Computed values

When Fr5Co2O7 (space group Fmmm) is calculated with r2SCAN+U, the volume of the conventional unit cell (Z = 4) is 1513 Å³.
We ran GGA-PBE on antiferrodistortive SrTiO3 and found that its volume of the unit cell is 243.6 Å³, its number of formula units Z is 4 and its volume per atom is 12.18 Å³.